Calculated properties

| crystal | space group | functional | B<sub>0</sub> (RPA) [GPa] |
|---|---|---|---|
| Heusler Pd<sub>2</sub>HfAl | Fm-3m, #225 | the RPA on the bulk modulus (on r2SCAN's orbitals) | 168 |